Computed values

Compound & Symmetry & Case & Method & Remark & Result \\
\hline
Cs3 K1 O6 Te2 & P-3m1 & - & r2SCAN+rVV10 & - & mean Bader charge (Cs) 0.85 e; mean Bader charge (K) 0.88 e; mean Bader charge (Te) 2.10 e; mean Bader charge (O) -1.27 e \\
Br2 Cs1 Li1 & P4/nmm & - & r2SCAN+rVV10 & - & volume 32.3 Å³/atom \\
Ag1 Al4 Zn7 & P-3m1 & - & r2SCAN & - & mean Bader basin volume (Ag) 17.0 Å³; mean Bader basin volume (Zn) 16.0 Å³; mean Bader basin volume (Al) 13.3 Å³ \\
Sc4Ru3Sn & R-3m & - & r2SCAN & - & bulk modulus 132 GPa \\
Al2 Co1 Ni1 & P4/mmm & - & r2SCAN+SOC & - & spin magnetisation 0.18 T \\
zinc monoxide (10-10) & P6$_{3}$mc & outermost layer ZnO, subsurface Zn$_{2}$O$_{2}$ & r2SCAN & - & outer atoms move out from slab middle (Zn) -0.39 Å; outer atoms move out from slab middle (O) -0.01 Å \\
C$_{9}$H$_{5}$CrNO$_{4}$ & P2$_{1}$/c & H vacancy, reduced coordinates (0.47, 0.16, 0.99), position 4e & r2SCAN+rVV10 with HSE06 band edges & - & emission width at 300 K (electron capture at charge +1) 0.59 eV \\
Li22Mg5Mn4N18 & P1 & - & r2SCANh & - & formation energy -0.61 eV/atom \\
Ag2 La1 Y1 & Fm-3m & - & r2SCAN & - & density of states within about 0.2 eV of the Fermi level 0.691 states/eV per atom; mean Fermi velocity 4.043 10⁵ m/s; Drude plasma energy (mean over directions) 4.639 eV; resistivity times mean free path, ρλ (mean over directions) 13.32 10⁻¹⁶ Ω m² \\
beta-SnSe & Cmcm & electrons & HSE06+SOC & - & highest power factor over relaxation time (with a coefficient of at least 100 microvolt per K, 300 K) 5.8 ×10¹⁰ W/(m K² s); highest power factor over relaxation time (with a coefficient of at least 100 microvolt per K, 600 K) 23 ×10¹⁰ W/(m K² s); highest power factor over relaxation time (with a coefficient of at least 100 microvolt per K, 900 K) 89 ×10¹⁰ W/(m K² s) \\
HfZrO4 & P21 & (102) surface, ending in ZrO over HfO, from the bulk band edges & HSE06 & - & surface ionization energy 7.62 eV \\
Cd3 Ga2 Hg1 Y3 & P-62m & - & r2SCAN & - & nearest neighbours (Cd–Ga) 2.76 Å; nearest neighbours (Hg–Cd) 2.90 Å; nearest neighbours (Y–Hg) 3.09 Å \\
Ag1 Sn1 Sr1 & P-62m & - & r2SCAN & - & bulk modulus 47 GPa \\
B6 C1 & R-3m & - & r2SCAN & - & resistivity times mean free path along worst axis 77.4 ×10⁻¹⁶ Ω m² \\
Al2 Gd3 Ni6 & Im-3m & - & r2SCAN & - & permittivity at 633 nm (ε1) -8.3; permittivity at 633 nm (ε2) 27 \\
As2 O6 Pb1 & P-31m & Mo atom occupying an As lattice site & r2SCAN with HSE06 band edges & - & unpaired electrons (charge +1) 0.00; unpaired electrons (charge 0) 1 \\
SnGeSi2 & I-42d & - & r2SCAN+SOC & The undoped crystal's own electrons and holes change the coefficient by 10 μV/K or more up to 10¹⁹ per cm³ at 900 K, and the second set's often at heavier doping and lower temperature too. Those values hang on the gap, and on giving electrons and holes the same relaxation time. r2SCAN usually makes a gap too narrow. HSE06 gives these bands a gap of 0.97 eV & undoped conductivity over relaxation time (600 K) 0.0094 ×10¹⁸ per Ω m s; undoped conductivity over relaxation time (900 K) 0.18 ×10¹⁸ per Ω m s \\
Al9 Ni2 Sr1 & P6/mmm & - & r2SCAN & - & quadrupole coupling size (Ni) 7.68 MHz; highest NQR line (Ni) 3.84 MHz \\
TmOs2Si2 & I4/mmm & - & r2SCAN & - & width of hyperbolic range 0.00 eV; mean interband ε2 from 800 to 2500 nm 26 \\
Ag1 Al2 Cu4 & - & slab model of the (100) surface, ≈8-Å-thick layer with the outermost Ag substituted by Ni, indices in the ordered crystal's lattice basis & PBEsol & - & mean distance to the nearest neighbour 2.469 Å; height between the outermost atoms 6.083 Å; distance from a replaced site to the nearest atom of the rest of the film 2.428 Å \\
Ni3Si & Pm-3m & Na substituting for Si, 1 in 8 & r2SCAN & doubtful: it includes the strain energy of another functional's geometry & substitution energy 3.85 eV \\
Ag1 Ca2 Pt2 & Immm & - & r2SCAN & - & absorption of a small sphere in water (400 to 700 nm) 18 μm²/μm³; absorption of a small sphere in water (700 to 1350 nm) 9.4 μm²/μm³ \\
A15 Nb$_{3}$Pt (211) & - & - & PBEsol & - & surface energy 2.66 J/m2 \\
NaV(SO4)2 & R-3 & - & r2SCAN+U & - & electron density of states mass 6.4 m_e; effective density of conduction states at 300 K 4.1e+20 per cm³; distance to the next conduction band of its spin 1.96 eV; distance to the conduction bottom of the other spin 1.32 eV; hole mass 6.2 m_e; hole density of states mass 8.7 m_e \\